r²SCAN+U gives KDyCu6O8 in Pm-3 a rigidity modulus of 76 GPa and an elastic modulus of 197 GPa. r²SCAN predicts that MgTi2Ir3 in P4/mmm has a rigidity modulus of 96 GPa and an elastic modulus of 245 GPa. When FeNi (tetrataenite, P4/mmm) is measured, the density is 8.275 g/cm³ (calculated from cell). r²SCAN gives tetrataenite (FeNi) a rigidity modulus of 83.3 GPa, an elastic modulus of 219 GPa, a Poisson's ratio σ of 0.31, a ρ_calc of 8.52 g/cm³, a bulk modulus of elasticity of 195 GPa and an AU of 1.7. r²SCAN gives Pt₂ZnIn₂ in #164 a rigidity modulus of 46.1 GPa, an elastic modulus of 124 GPa, a Poisson's ratio σ of 0.35, a ρ_calc of 12.3 g/cm³, a bulk modulus of elasticity of 133 GPa and an AU of 0.53. r²SCAN predicts that KH3P2O6 in P21/c has a rigidity modulus of 11.3 GPa, an elastic modulus of 29.6 GPa, a Poisson's ratio σ of 0.31, a ρ_calc of 2.18 g/cm³, a bulk modulus of elasticity of 25.4 GPa and an AU of 0.86. r²SCAN predicts that NbVZn4 in F-43m has a rigidity modulus of 71.3 GPa, an elastic modulus of 177 GPa, a Poisson's ratio σ of 0.24, a ρ_calc of 7.87 g/cm³, a bulk modulus of elasticity of 113 GPa and an AU of 0.05. r²SCAN predicts that La₃Pd₅ in #189 has a rigidity modulus of 25.3 GPa, an elastic modulus of 69.5 GPa, a Poisson's ratio σ of 0.37, a ρ_calc of 8.76 g/cm³, a bulk modulus of elasticity of 90.2 GPa and an AU of 0.05. r²SCAN predicts that YPd₈ in #139 has a rigidity modulus of 47.7 GPa, an elastic modulus of 130 GPa, a Poisson's ratio σ of 0.36, a ρ_calc of 10.9 g/cm³, a bulk modulus of elasticity of 159 GPa and an AU of 1.6. r²SCAN+rVV10 gives ReSb5O12(SO4)4 in P-1 a rigidity modulus of 47 GPa and an elastic modulus of 108 GPa. r²SCAN+rVV10 predicts that LuHCl in R-3m has a rigidity modulus of 21.4 GPa, an elastic modulus of 54.5 GPa, a Poisson's ratio σ of 0.27, a ρ_calc of 6.96 g/cm³ and a bulk modulus of elasticity of 34.3 GPa. r²SCAN predicts that Sr2LaTaN4 in Pmn21 has a rigidity modulus of 15.7 GPa, an elastic modulus of 44.4 GPa, a Poisson's ratio σ of 0.41, a ρ_calc of 5.86 g/cm³, a bulk modulus of elasticity of 80.4 GPa and an AU of 17. r²SCAN predicts that ScPd₂In₄ in #123 has a rigidity modulus of 40 GPa and an elastic modulus of 106 GPa. r²SCAN+rVV10 predicts that PrNdTe₂ in #123 has a rigidity modulus of 25 GPa and an elastic modulus of 67 GPa. r²SCAN gives Sr3MgPtO6 in R-3c a rigidity modulus of 67.3 GPa, an elastic modulus of 170 GPa, a Poisson's ratio σ of 0.26, a ρ_calc of 6.45 g/cm³, a bulk modulus of elasticity of 119 GPa and an AU of 0.18. r²SCAN gives InTe₂O₅F in #20 a rigidity modulus of 33.7 GPa, an elastic modulus of 79.9 GPa, a Poisson's ratio σ of 0.18, a ρ_calc of 5.86 g/cm³, a bulk modulus of elasticity of 40.9 GPa and an AU of 0.31. r²SCAN predicts that TiV₅C₆ in #12 has a rigidity modulus of 221 GPa and an elastic modulus of 535 GPa. r²SCAN predicts that Fe₃Rh₂Ir₃ in #47 has a rigidity modulus of 129 GPa, an elastic modulus of 330 GPa, a Poisson's ratio σ of 0.28, a ρ_calc of 14.7 g/cm³, a bulk modulus of elasticity of 255 GPa and an AU of 0.65. r²SCAN gives Ca₂CrRe₂O₁₂ in #32 a rigidity modulus of 20 GPa and an elastic modulus of 50 GPa. r²SCAN gives Ba₃Rh₂In₄ in #12 a rigidity modulus of 13.4 GPa, an elastic modulus of 35.8 GPa, a Poisson's ratio σ of 0.34, a ρ_calc of 6.67 g/cm³, a bulk modulus of elasticity of 35.5 GPa and an AU of 1.0. r²SCAN predicts that Cu6InGa in Pmm2 has a rigidity modulus of 38.3 GPa, an elastic modulus of 105 GPa, a Poisson's ratio σ of 0.37, a ρ_calc of 9.04 g/cm³, a bulk modulus of elasticity of 136 GPa and an AU of 1.5. r²SCAN+rVV10 gives Sr₆RhIr in #38 a rigidity modulus of 12.6 GPa, an elastic modulus of 31.7 GPa, a Poisson's ratio σ of 0.26, a ρ_calc of 4.71 g/cm³, a bulk modulus of elasticity of 21.1 GPa and an AU of 0.45. r²SCAN+rVV10 gives LiSnS₂ in #166 a rigidity modulus of 34 GPa and an elastic modulus of 84 GPa. r²SCAN predicts that TbAl₃(BO₃)₄ in #155 has a rigidity modulus of 90.5 GPa, an elastic modulus of 237 GPa, a Poisson's ratio σ of 0.31, a ρ_calc of 4.38 g/cm³, a bulk modulus of elasticity of 197 GPa and an AU of 0.80. r²SCAN gives Ba₈Sn₂Bi in #12 a rigidity modulus of 9.4 GPa, an elastic modulus of 23.7 GPa, a Poisson's ratio σ of 0.26, a ρ_calc of 4.80 g/cm³, a bulk modulus of elasticity of 16.0 GPa and an AU of 0.61. r²SCAN predicts that HfRhGa₅ in #123 has a rigidity modulus of 49.9 GPa, an elastic modulus of 132 GPa, a Poisson's ratio σ of 0.32, a ρ_calc of 8.97 g/cm³, a bulk modulus of elasticity of 120 GPa and an AU of 0.33. r²SCAN+rVV10 gives K₂MgTe₂ in #72 a rigidity modulus of 8 GPa and an elastic modulus of 20 GPa. PBEsol gives Co₃Ni₄B₃ in #186 a rigidity modulus of 89 GPa and an elastic modulus of 241 GPa. r²SCAN gives Ca₂MgCu₃Sn₄ in #115 a rigidity modulus of 25.2 GPa, an elastic modulus of 66.9 GPa, a Poisson's ratio σ of 0.32, a ρ_calc of 5.80 g/cm³, a bulk modulus of elasticity of 62.8 GPa and an AU of 0.41. r²SCAN gives La2AgAl3Ge4 in P-4m2 a rigidity modulus of 22.5 GPa, an elastic modulus of 61.4 GPa, a Poisson's ratio σ of 0.37, a ρ_calc of 5.93 g/cm³, a bulk modulus of elasticity of 76.7 GPa and an AU of 2.6. r²SCAN+rVV10 gives Ba₅In₄Bi₅ in #104 a rigidity modulus of 13.6 GPa, an elastic modulus of 36.1 GPa, a Poisson's ratio σ of 0.32, a ρ_calc of 7.15 g/cm³, a bulk modulus of elasticity of 33.8 GPa and an AU of 0.55. r²SCAN predicts that MgAg₃Zn₄ in #71 has a rigidity modulus of 24.0 GPa, an elastic modulus of 66.3 GPa, a Poisson's ratio σ of 0.38, a ρ_calc of 8.03 g/cm³, a bulk modulus of elasticity of 91.5 GPa and an AU of 7.9. r²SCAN gives Ti₄GaC₂ in #63 a rigidity modulus of 121 GPa and an elastic modulus of 296 GPa.